First-principles data

Crystal & Symmetry & System & Theory & Remark & Result & measured \\
\hline
K2NiF4-type Rb$_{2}$NiF$_{4}$ & - & T = 300 K & r2SCAN+U & - & frequency below which heat is carried in 100 nm grains (50%) 58 cm-1; frequency below which heat is carried in 100 nm grains (90%) 237 cm-1 & - \\
Ca2ZnSi & Amm2 & - & optB88-vdW & - & volume 25 Å³/atom & - \\
CaAg4Al8 & I4/mmm & - & r²SCAN & - & reflectance (450 nm) 72 %; reflectance (550 nm) 69 %; reflectance (633 nm) 68 %; reflectance (650 nm) 67 % & - \\
Rb$_{3}$Mg$_{2}$CdF$_{9}$ & P-3m1 & - & r²SCAN & - & energy above hull 2 meV/atom; cohesive energy 4.25 eV/atom; density 4.50 g/cm³ & - \\
HfTiMoCo & F-43m & neutral Mo-on-Hf antisite, 32-atom cell & v2-sregTM & doubtful & density of states within about 0.4 eV of the Fermi level 0.747 states/eV per atom & - \\
C$_{3}$H$_{5}$N$_{13}$O$_{2}$ & C2/c & - & r2SCAN+rVV10 & - & mean Bader basin volume (C) 6.0 Å³; mean Bader basin volume (H) 2.2 Å³; mean Bader basin volume (O) 15.0 Å³; mean Bader basin volume (N) 12.5 Å³ & - \\
RbBe2B2O4(BO3) & Pmn21 & - & HSE & - & calculated least direct gap 6.77 eV; calculated band gap with spin-orbit coupling 6.66 eV & - \\
Ca$_{3}$YS$_{4}$ & Pmmm & - & r²SCAN & - & nearest neighbours (Y–S) 2.79 Å; nearest neighbours (Ca–S) 2.81 Å & - \\
GaZr$_{4}$N$_{3}$ & P6$_{3}$/mmc & - & HSE & - & calculated band gap 0.0 eV & - \\
AgAu$_{6}$Zn$_{4}$ & I-42m & - & r²SCAN & - & plasma frequency 5.38 eV; rms Fermi velocity 8.67 ×10⁵ m/s; resistivity times mean free path 16.1 ×10⁻¹⁶ Ω m²; lowest plasma frequency 5.26 eV; highest plasma frequency 5.43 eV; resistivity times mean free path along best axis 15.6 ×10⁻¹⁶ Ω m² & - \\
SmCoGa$_{4}$ & Cmcm & - & r²SCAN & - & field gradient Vzz (Co) 1.76 ×10²¹ V/m²; field gradient's asymmetry (Co) 0.65; quadrupole coupling size (Co) 17.8 MHz; highest NQR line (Co) 3.66 MHz & - \\
CrAsSe & P2$_{1}$3 & - & PBEsol+DMFT & - & calculated band gap 1.0 eV & - \\
SrPt$_{6}$Al$_{12}$ & R-3m & - & r²SCAN & - & absorption of a small sphere in water (400 to 700 nm) 11 μm²/μm³; absorption of a small sphere in water (700 to 1350 nm) 3.3 μm²/μm³ & - \\
LaBi$_{2}$AlO$_{6}$ & R3 & - & r2SCAN+rVV10 & - & calculated widest gap near the Fermi level 3.185 eV; calculated gap between filled and empty levels 3.185 eV & - \\
PdRh$_{2}$ & Immm & - & r²SCAN & - & density 12.26 g/cm³; mean distance to the nearest neighbour 2.685 Å; lattice constant a 2.725 Å; lattice constant b 3.815 Å; lattice constant c 8.137 Å; mean distance from the Pd site to its 12 nearest neighbours 2.716 Å & - \\
Mg5CdSe6 & C2/m & - & HSE & - & volume 21 Å³/atom & - \\
BiSc5Te4 & Immm & - & r2SCAN+rVV10 & - & energy of formation -1.2 eV/atom & - \\
Nb$_{8}$Cu & I4/mmm & - & SevenNet-0 (machine-learned potential) & - & bulk modulus 162 GPa & - \\
RbCl(110)/rhombohedral BaTiO$_{3}$(11-20) heterointerface & - & - & r2SCAN+rVV10 with HSE06 band edges & - & valence offset (film less substrate) -1.02 eV; conduction offset (film less substrate) 1.60 eV & - \\
ScInAlN$_{3}$ & P3m1 & pressure: 2 GPa & GGA-PBEsol & - & lowest optical phonon at the zone centre (negative if imaginary) 134.8 cm⁻¹; mean lattice thermal conductivity at 300 K 10.57 W/(m K); lattice thermal conductivity across the c axis at 300 K 11.31 W/(m K); lattice thermal conductivity along the c axis at 300 K 9.088 W/(m K); mean lattice thermal conductivity at 300 K with a single isotope of each element 10.58 W/(m K) & - \\
YBi$_{3}$O$_{6}$ & R-3 & - & r2SCAN shifted to the HSE06 gap & - & refractive index at long wavelengths 2.24; electronic permittivity 5.03; refractive index at 589 nm 2.34; birefringence at long wavelengths 0.060; birefringence at 589 nm 0.090; Abbe number 17 & - \\
CuScOTe & P4/nmm & - & r²SCAN & - & mean on site force constant (Cu) 52 N/m; mean on site force constant (Sc) 155 N/m; mean on site force constant (O) 172 N/m; mean on site force constant (Te) 98 N/m & - \\
NaCu4S4 & P-3m1 & - & r²SCAN & - & volume 17 Å³/atom & - \\
La$_{2}$AgCu$_{3}$As$_{4}$ & P-4m2 & neutral vacant arsenic site (site 3 of 3), 30-atom supercell & r²SCAN & - & mean outward shift of the defect site's first shell of neighbours -0.329 Å; largest shift of a host atom 0.898 Å & - \\
LaAg$_{2}$In$_{2}$ & I4/mmm & - & r²SCAN & - & elastic constant (C11) 93.9 GPa; elastic constant (C12) 47.9 GPa; elastic constant (C13) 65.5 GPa; elastic constant (C33) 96.7 GPa; elastic constant (C44) 30.2 GPa; elastic constant (C66) 25.1 GPa & - \\
Gd$_{1.75}$La$_{0.25}$O$_{3}$ & Ia-3 & chemically disordered alloy & r²SCAN & - & mean nearest neighbour distances (La–O) 2.42 Å; mean nearest neighbour distances (Gd–O) 2.33 Å & - \\
Ba$_{8}$RhPdAg$_{2}$ & P2/m & - & r²SCAN & - & states at the Fermi level per eV per atom of its element (Ba 5d) 0.48; states at the Fermi level per eV per atom of its element (Rh 4d) 0.094; states at the Fermi level per eV per atom of its element (Pd 4d) 0.035; states at the Fermi level per eV per atom of its element (Ag 4d) 0.011 & - \\
Dy2O3 & P-3m1 & Hf on Dy's site & HSE & further charges may be stable; 4f levels left out & transition level above valence band (+1/-1) 5.24 eV; transition level below conduction band (+1/-1) 0.51 eV & - \\
SiTe & Cm & - & r2SCAN+rVV10 & - & electron mass within layers 0.32 m_e; electron density of states mass 0.99 m_e; effective density of conduction states at 300 K 2.5e+19 per cm³; distance to the next conduction band 0.36 eV; hole mass 0.50 m_e; hole mass within layers 0.34 m_e & - \\
Sc$_{5}$GeTe$_{5}$ & C2/m & - & r2SCAN+rVV10 & - & net moment 0.0 μB/atom & - \\
Chevrel-phase CuMo$_{3}$S$_{4}$ & P-1 & - & r²SCAN & - & shear modulus 40.5 GPa; Young's modulus 106 GPa; Poisson ratio 0.31; density 5.82 g/cm³; hydrostatic bulk modulus 87.5 GPa; universal anisotropy index 0.96 & CuMo3S4 (rhombohedral Chevrel phase, R-3): density 5.82 g/cm³ \\
Ag$_{2}$MnGeS$_{4}$ & I-42m & - & r²SCAN & - & bulk over shear modulus 3.72; longitudinal sound speed 4.36 km/s; transverse sound speed 1.94 km/s; mean sound speed 2.19 km/s; Debye temperature 232 K; minimum lattice thermal conductivity 0.58 W/(m K) & - \\